With GGA-PBEsol, we obtain for Heusler ErPd₂Sn a unit cell volume (Z = 4) of 297.3 Å³. Calculations on GeIn$_{4}$La$_{3}$ (space group I4/mcm, No. 140) with r²SCAN yield a unit cell volume of 917.4 Å³ and a number of formula units Z of 4. Calculations on rhombohedral LaOF (space group R-3m) with r²SCAN yield a unit cell volume (hexagonal axes) of 287.1 Å³, a number of atoms in the cell of 18 and a volume per atom of 15.95 Å³. With LDA, we obtain for Cd3S2Se (space group Immm) a unit cell volume (Z = 2) of 243.5 Å³. With vdW-DF-C09, we obtain for Cd$_{3}$O$_{8}$Pb$_{5}$ (space group Imm2, No. 44) (remark: doubtful: it relaxed to a cell whose proportions differ from the given one's by over 8%) a unit cell volume (Z = 2) of 578.4 Å³ and a volume per atom of 18.07 Å³. Calculations on Ti3WC4 (space group P63mc) with r²SCAN yield a unit cell volume of 808.8 Å³ and a number of atoms in the cell of 80. With PET-OMat-S (machine-learned potential), we obtain for AgIr2CuAl4 (space group P4mm) a unit cell volume (Z = 1) of 115.2 Å³. With GGA-PBEsol, we obtain for AgCu$_{2}$Mo (space group P4/mmm, No. 123) a unit cell volume of 54.66 Å³ and a number of atoms in the cell of 4.